niobium cobalt germanide (NbCoGe) in Pnma; r2SCAN meta-GGA; longest distance from Co to its first shell of neighbours: 2.981 Å